Simulation summary

With hybrid DFT (HSE06), we obtain for the (100) surface of Hf4Ru3Ir (space group I4/mmm) (6.8 Å film) a calculated band-gap energy of 0.00 eV.
With hybrid DFT (HSE06), we obtain for Rh2Pt6Zn (space group No. 136) a calculated band-gap energy of 0.00 eV.
With MN12-SX, we obtain for SiC (space group P3m1) a calculated band-gap energy of 2.82 eV. As measured, SiC (4H) has a band gap of 3.2 eV (approximate value).
Calculations on LiInTe2 (lithium indium telluride) (space group No. 164) (under 2 GPa pressure) with hybrid DFT (HSE06) yield a calculated band-gap energy of 0.73 eV. In the lab, LiInTe2 (tetragonal, I-42d) at ambient pressure shows a band gap of 1.5 eV (direct).
With DFT (r2SCAN), we obtain for Gd3Pt (space group No. 62) a calculated band-gap energy of 0.00 eV.
Calculations on GeS2 (germanium disulfide) (space group No. 14) (constrained to the SiS2 lattice) with hybrid DFT (HSE06) yield a calculated band-gap energy of 3.35 eV. As measured, unstrained GeS2 (amorphous) has an optical gap of 3.15 eV.
With hybrid DFT (HSE06), we obtain for TaV2MoO6 (space group No. 146) (remark: doubtful) a calculated band-gap energy of 0.00 eV.
With hybrid DFT (HSE06), we obtain for Ba3SiS5 (space group No. 140) a calculated band-gap energy of 3.15 eV.